Calculated properties

According to r²SCAN+rVV10, P4/mmm TiAlN2(001) [rock salt (100)] on P63/mmc NiSb(10-10) has a work of separation of 1.43 J/m^2, a shortest interatomic distance across the interface of 2.81 angstrom and a work function of TiAlN2 minus that of NiSb of -3.06 eV.